LiSb2 in Cmcm, +1.5% biaxial strain in the (100) plane
functional: DFT-PBEsol
mean density of states in a window of roughly ±0.2 eV centred on E_F: 0.332 states/eV per atom

Ta₃TiC₄ in P4/mmm
functional: revPBE
mean density of states in a window of roughly ±0.2 eV centred on E_F: 0.325 states/eV per atom

Mg3Sc, (111) film, about 8 Å thick, with Pt for the outermost Mg
functional: DFT (r2SCAN)
mean density of states in a window of roughly ±0.2 eV centred on E_F: 0.772 states/eV per atom

Ta₂NbCN₂ in P3m1
functional: DFT (r2SCAN)
mean density of states in a window of roughly ±0.2 eV centred on E_F: 0.392 states/eV per atom
direction-averaged Drude plasma frequency: 3.992 eV
free-carrier plasma energy in the ab plane: 4.792 eV
bare c-axis plasma frequency ω_p,c: 1.375 eV
orientation-averaged ρλ product: 14.10 10⁻¹⁶ Ω m²
product of resistivity and electron mean free path in the ab plane: 9.778 10⁻¹⁶ Ω m²

Ta in Im-3m
functional: WC
mean density of states in a window of roughly ±0.2 eV centred on E_F: 1.312 states/eV per atom
⟨v_F⟩: 6.119 10⁵ m/s

cubic NbC, at 7.5 GPa
functional: DFT-PBEsol
mean density of states in a window of roughly ±0.2 eV centred on E_F: 0.352 states/eV per atom
⟨v_F⟩: 8.318 10⁵ m/s
direction-averaged Drude plasma frequency: 7.706 eV
orientation-averaged ρλ product: 6.961 10⁻¹⁶ Ω m²

TiMo2 in I4/mmm
functional: DFT-PBEsol
mean density of states in a window of roughly ±0.2 eV centred on E_F: 0.759 states/eV per atom
⟨v_F⟩: 5.010 10⁵ m/s
Voigt–Reuss–Hill shear modulus: 94.25 GPa
Young's modulus (Voigt–Reuss–Hill average): 246.0 GPa
single-crystal elastic constant C11: 412.8 GPa
single-crystal elastic constant C12: 106.8 GPa

IrCu in P6̄m2
functional: WC
mean density of states in a window of roughly ±0.2 eV centred on E_F: 1.166 states/eV per atom
⟨v_F⟩: 3.060 10⁵ m/s

L10 PdZn in P4/mmm
functional: DFT (r2SCAN)
mean density of states in a window of roughly ±0.2 eV centred on E_F: 0.210 states/eV per atom
⟨v_F⟩: 11.12 10⁵ m/s
direction-averaged Drude plasma frequency: 7.396 eV
free-carrier plasma energy in the ab plane: 6.365 eV
bare c-axis plasma frequency ω_p,c: 9.115 eV
orientation-averaged ρλ product: 11.03 10⁻¹⁶ Ω m²

rutile OsO₂
functional: DFT-PBEsol
mean density of states in a window of roughly ±0.2 eV centred on E_F: 0.484 states/eV per atom
Voigt–Reuss–Hill shear modulus: 94.67 GPa
Young's modulus (Voigt–Reuss–Hill average): 258.1 GPa
single-crystal elastic constant C11: 332.7 GPa
single-crystal elastic constant C12: 298.7 GPa
single-crystal elastic constant C13: 240.3 GPa

MoRuNiAl in P4mm
functional: DFT (LDA)
mean density of states in a window of roughly ±0.2 eV centred on E_F: 0.725 states/eV per atom
⟨v_F⟩: 3.733 10⁵ m/s

AgAl in P-3m1
functional: SCAN
remark: doubtful
mean density of states in a window of roughly ±0.2 eV centred on E_F: 0.248 states/eV per atom

HfCo₃C₂ in P6/mmm, with the lattice vectors of HfCo₃B₂
functional: DFT-PBEsol
mean density of states in a window of roughly ±0.2 eV centred on E_F: 0.658 states/eV per atom
maximum spin magnetic moment on a single atom: 0.000 μ_B

WGe in P6̄m2
functional: AM05
mean density of states in a window of roughly ±0.2 eV centred on E_F: 0.314 states/eV per atom
⟨v_F⟩: 4.808 10⁵ m/s

Zr₂TaHfN₄ in P6̄m2
functional: DFT (r2SCAN)
mean density of states in a window of roughly ±0.2 eV centred on E_F: 0.354 states/eV per atom
Voigt–Reuss–Hill shear modulus: 168.6 GPa
Young's modulus (Voigt–Reuss–Hill average): 422.4 GPa
single-crystal elastic constant C11: 548.0 GPa
single-crystal elastic constant C12: 156.2 GPa
single-crystal elastic constant C13: 147.7 GPa

Au in Fm3̄m
functional: DFT (r2SCAN)
mean density of states in a window of roughly ±0.2 eV centred on E_F: 0.271 states/eV per atom
⟨v_F⟩: 14.26 10⁵ m/s